First-principles data

Task: estimate the derived from diffusion Monte Carlo on cohesion (with LDA's fixed nodes) and from the RPA on formation and cohesion (on r²SCAN's orbitals) result for Sr2(CN2)Cl2 (C2/m).
Answer: amount by which the random phase approximation underestimates the cohesive energy 0.26 eV atom⁻¹